Calculated properties

Q: What does MACE-MPA-0 (machine-learned potential) give for CdMg5O6 [Cm]?
A: The cell volume (24 atoms) is 310.6 Å³.

Task: estimate the PBE result for MnNbSb2 (manganese niobium antimonide) [P-3m1].
Answer: cell volume 85.14 Å³ and number of atoms in the cell 4

Q: What does PBE give for MgGe2O5 [Cmcm]?
A: The cell volume is 353.4 Å³ and the number of formula units Z is 4.

Q: What does r²SCAN give for Mn3Pd12Te (manganese palladium telluride) [P4/mmm]?
A: The cell volume (Z = 1) is 244.8 Å³ and the volume per atom is 15.30 Å³.

Task: estimate the r²SCAN result for NbPO5 [P4/nmm].
Answer: cell volume 170.0 Å³, number of atoms in the cell 14 and volume per atom 12.14 Å³

Q: What does r²SCAN give for NaTh2S3 (sodium thorium sulfide) [R-3m]?
A: The cell volume (hexagonal axes) is 432.2 Å³ and the number of formula units Z is 3.

Q: What does vdW-DF-C09 give for Sc3Pd2Zn3Ga [P-6]?
A: The cell volume is 150.8 Å³ and the number of atoms in the cell is 9.

Q: What does r²SCAN give for Sc4GaN5 (scandium gallium nitride) [Immm]?
A: The cell volume is 220.4 Å³ and the number of atoms in the cell is 20.

Q: What does HSE06+D3 give for Pb2Bi2Te2Se3 [P-3m1]?
A: The cell volume is 264.5 Å³ and the number of atoms in the cell is 9.

Q: What does PBE give for the Fe-Au-Ga compound FeAuGa2 [P4/mmm]?
A: The cell volume (Z = 1) is 59.14 Å³.

Q: What does PBEsol give for Sc6Bi2SbS3 [C2/m]?
A: The cell volume (Z = 2) is 501.1 Å³ and the volume per atom is 20.88 Å³.

Q: What does r²SCAN give for Hf3Pb2C2 (hafnium lead carbide) [R-3m]?
A: The cell volume (hexagonal axes, 21 atoms) is 390.2 Å³.

Q: What does PET-OMAD-S (machine-learned potential) give for BaNi2As2 (barium nickel arsenide) [C2/m]?
A: The cell volume (Z = 2) is 194.1 Å³.

Q: What does SevenNet-0 (machine-learned potential) give for Cd2HfSiN4 [Pc]?
A: The cell volume (16 atoms) is 225.2 Å³.

Task: estimate the PBE+U result for CsNi2O3 (cesium nickel oxide) [C2/m].
Answer: cell volume (Z = 4) 424.1 Å³

Q: What does r²SCAN give for TlFeTiS3 (thallium iron titanium sulfide) [P-1]?
A: The cell volume (Z = 4) is 508.6 Å³.

Q: What does PBEsol give for Fr3K2AgSb2 (francium potassium silver antimonide) [R-3m]?
A: The cell volume (hexagonal axes, Z = 3) is 991.0 Å³.

Task: estimate the TM result for LaAu4Al3 [P4/mmm].
Answer: cell volume (Z = 1) 156.5 Å³

Task: estimate the HSE06 result for Sr2CoN2O8 [C2/m].
Answer: cell volume 340.2 Å³ and number of atoms in the cell 26

Q: What does r²SCAN+rVV10 give for Li2OsO5 (lithium osmium oxide) [C2]?
A: The cell volume is 182.2 Å³ and the number of formula units Z is 2.

Task: estimate the r²SCAN+SOC result for TiNb5C3 (titanium niobium carbide) [R3].
Answer: cell volume (hexagonal axes, 27 atoms) 375.9 Å³

Task: estimate the PBE result for delta′-NbN [P6_3/mmc].
Answer: cell volume 42.87 Å³, number of atoms in the cell 4 and volume per atom 10.72 Å³

Q: What does PET-OMat-S (machine-learned potential) give for MgCu2-type SrPt2?
A: The cell volume is 488.7 Å³ and the number of atoms in the cell is 24.

Task: estimate the rVV10 result for Xe [Fm-3m].
Answer: cell volume 217.5 Å³ and number of atoms in the cell 4